First-principles data

Calculations on NiAlAsSe (space group #160) with GGA-PBEsol yield a cell volume V (hexagonal axes) of 241.4 Å³, a number of atoms in the cell of 12 and a volume per atom of 20.12 Å³.
With HSE, we obtain for Cu₂CdSiSe₂Te₂ (space group #42) a cell volume of 812.5 Å³ and a number of atoms in the cell of 32.